crystal & symmetry & functional & remark & total spin moment per formula unit [μB] \\
\hline
LiFe2N2 & P-4m2, tetragonal & DFT (r2SCAN) & - & 0.00 \\
Co3Pt & P4/mmm, tetragonal & hybrid DFT (HSE06) & - & 6.57 \\
ZnMnFe4O8 & F-43m & hybrid DFT (HSE06) & - & 15.00 \\
CrCuPd6 & P4/mmm, tetragonal & DFT (PBEsol) & not the ground state & 2.50 \\
CdSnAs2 & Cmmm & r2SCAN+rVV10 & - & 0.00 \\
Si3F10 & P-1, triclinic & hybrid DFT (HSE06) & - & 0.00 \\
SiSeF8 & P3 & r2SCAN+rVV10 & - & 0.00 \\
GdGa15As16 & I-43m, cubic & HSEsol & - & 7.00 \\
LuReC2 & P63/mmc, hexagonal & DFT (r2SCAN) & - & 0.00 \\
NiPt2 & Cmmm, orthorhombic & SCAN & another spin order may be lower & 1.57 \\
MnSn2 & I4/mcm & DFT (PBEsol) & other calculations of this phase find no net moment & 2.06 \\
GdYO2F2 & C2/m & DFT (PBEsol) & another spin order may be lower & 7.00 \\
Cs3AlO3 & P21/c, monoclinic & r2SCAN+rVV10 & - & 0.00 \\
Mo6Co & I4/mmm, tetragonal & DFT (r2SCAN) & another spin order may be lower & 3.02 \\
CuMgMnGaO4 & I-4, tetragonal & r2SCAN+U & the magnetic order is undecided & 0.00 \\
GdNpPO & Pmc21, orthorhombic & DFT (r2SCAN) & - & 0.00 \\
CrHfF6 & I4/mmm, tetragonal & r2SCAN+U & - & 0.00 \\
rutile-type MnF2 & - & r2SCAN+U & - & 0.00 \\
Ca3Pd2Bi3 & Cmcm, orthorhombic & r2SCAN+rVV10 & - & 0.00 \\
MnPO4 & Cmcm, orthorhombic & DFT (PBE) & - & 4.00 \\
PbTaSe2 & P-6m2 & revPBE+D3 & - & 0.00 \\
RuPtPdCu & F-43m, cubic & DFT-LDA & another spin order may be lower & 1.66 \\
RhCoPtAl3 & P4mm, tetragonal & vdW-DF2 & another spin order may be lower & 0.79 \\
Sr2FeBiO6 & Fm-3m, cubic & DFT (r2SCAN) & not the ground state & 3.13 \\